- CoTe2 (Pa-3): PBEsol unit-cell volume 238.9 Å³, number of formula units Z 4
- Ni2Zn3Si (Fd-3m, No. 227): PBE unit cell volume 1232 Å³, number of formula units Z 16, volume per atom 12.83 Å³